Computed values

When AlHg2 in P21/m (lattice parameters set to Ag2Al values) is calculated with HSE06, the calculated VBM–CBM gap is 0.00 eV.
When ZrAg2SrCl8 in P-1 is calculated with HSE06, the calculated VBM–CBM gap is 3.33 eV.